DFT results

formula  symmetry  theory  conventional cell volume [Å³]  number of formula units Z  volume per atom [Å³]
CaRhGe$_3$  I4mm  r²SCAN  192.8  2  19.28